Compound, Space group, Theory, Result
HfFeZn2, Cmcm, r²SCAN, Hf spin moment magnitude (with SOC) 0.25 μB; Fe spin moment magnitude (with SOC) 2.56 μB; total m_s (with SOC) 1.98 μB per formula unit
Fe1 La1 Pd1 Sb2, "P21/m, monoclinic", r²SCAN, Fe spin moment magnitude (with SOC) 2.46 μB
Cl9 Cu2 K3 Np1, "C2/m, monoclinic", r2SCAN+rVV10, Cu spin moment magnitude (with SOC) 0.19 μB; Np spin moment magnitude (with SOC) 3.16 μB
Fe6 Hf1 Zn6, "Immm, orthorhombic", r²SCAN, Hf spin moment magnitude (with SOC) 0.49 μB; total m_s (with SOC) 13.11 μB per formula unit
Ba2 Co1 Np1 O6, "Fm-3m, cubic", r2SCAN+U, Co spin moment magnitude (with SOC) 2.56 μB; Np spin moment magnitude (with SOC) 1.12 μB; total m_s (with SOC) 3.94 μB per formula unit
Al3 Fe1 Sn2 Y3, "P-62m, hexagonal", r²SCAN, Fe spin moment magnitude (with SOC) 2.14 μB
Li2 Np2 S6 V1, "C2/m, monoclinic", r²SCAN, Np spin moment magnitude (with SOC) 2.92 μB; V spin moment magnitude (with SOC) 2.19 μB; total m_s (with SOC) 8.73 μB per formula unit
CsTl2TiBr6, C2/m, r2SCAN+U+rVV10, Ti spin moment magnitude (with SOC) 0.88 μB
Remeika phase Ce3Ru4Sn13, -, r²SCAN, Ce spin moment magnitude (with SOC) 0.92 μB
Li4 Mn1 O12 Sn1 W2, "P1, triclinic", r2SCAN+U, Mn spin moment magnitude (with SOC) 2.53 μB; total m_s (with SOC) 3.00 μB per formula unit
Ag1 Np1 S4 Zr1, "Imma, orthorhombic", r²SCAN, Np spin moment magnitude (with SOC) 3.35 μB
RbPb2PuO6, R3, r2SCAN+U, Pu spin moment magnitude (with SOC) 1.20 μB
La1 N2 Pu1, "R-3m, rhombohedral", r²SCAN, Pu spin moment magnitude (with SOC) 3.85 μB; N spin moment magnitude (with SOC) 0.15 μB
K2YUSe4, P2/m, r2SCAN+rVV10, U spin moment magnitude (with SOC) 2.53 μB
Br6 K1 Pu1 Sr1, "P-31c, trigonal", r2SCAN+rVV10, Pu spin moment magnitude (with SOC) 4.64 μB; total m_s (with SOC) 4.86 μB per formula unit
Fe13 Ir3, "Amm2, orthorhombic", r²SCAN, Ir spin moment magnitude (with SOC) 0.68 μB; total m_s (with SOC) 38.16 μB per formula unit
S1 Se1 Ta1, "R3m, rhombohedral", r2SCAN+rVV10, Ta spin moment magnitude (with SOC) 0.28 μB; total m_s (with SOC) 0.63 μB per formula unit
F6 H1 Hg1 Na2, "Pnnm, orthorhombic", r²SCAN, Hg spin moment magnitude (with SOC) 0.33 μB; total m_s (with SOC) 0.97 μB per formula unit
Np1 O6 Rb2 Sr2, "C2/m, monoclinic", r2SCAN+U, Np spin moment magnitude (with SOC) 0.99 μB; total m_s (with SOC) 0.95 μB per formula unit
Ba1 Co1 O8 Te2, "C2/m, monoclinic", r2SCAN+U, Co spin moment magnitude (with SOC) 2.58 μB
Mg1 Ru1 Sn2, "Cmcm, orthorhombic", r²SCAN, Ru spin moment magnitude (with SOC) 0.22 μB
Ba3 O9 U2 V1, "P-3m1, trigonal", r2SCAN+U, U spin moment magnitude (with SOC) 0.89 μB; V spin moment magnitude (with SOC) 2.09 μB
Pu1 Rb4 Te8 Y3, "R-3m, rhombohedral", r2SCAN+rVV10, Pu spin moment magnitude (with SOC) 4.78 μB
Pt9 Ti2 V1, "P4/mmm, tetragonal", r²SCAN, V spin moment magnitude (with SOC) 1.79 μB; total m_s (with SOC) 1.75 μB per formula unit
Fe1 Sb1 Y4, "C2/c, monoclinic", r²SCAN, Y spin moment magnitude (with SOC) 0.27 μB; Fe spin moment magnitude (with SOC) 2.54 μB
TaV2O6, P42/mnm, r²SCAN, V spin moment magnitude (with SOC) 1.20 μB; total m_s (with SOC) 3.00 μB per formula unit
Co1 Cu1 Ir1 Ta1, "F-43m, cubic", r²SCAN, Co spin moment magnitude (with SOC) 1.35 μB; Ir spin moment magnitude (with SOC) 0.19 μB
Cu2 Ir1 O9 Sr3, "P-3m1, trigonal", r²SCAN, Cu spin moment magnitude (with SOC) 0.68 μB; Ir spin moment magnitude (with SOC) 1.04 μB
Fe1 La1 Sn1, "P4/nmm, tetragonal", r²SCAN, Fe spin moment magnitude (with SOC) 2.83 μB
VPd2Pt8, C2/m, r²SCAN, V spin moment magnitude (with SOC) 0.47 μB; total m_s (with SOC) 0.13 μB per formula unit
Al2 Am1 O6 Pu1, "I-42m, tetragonal", r2SCAN+U, Pu spin moment magnitude (with SOC) 4.33 μB; Am spin moment magnitude (with SOC) 5.41 μB; total m_s (with SOC) 10.70 μB per formula unit
F4 Na1 Np1, "I41/amd, tetragonal", r2SCAN+U, Np spin moment magnitude (with SOC) 3.40 μB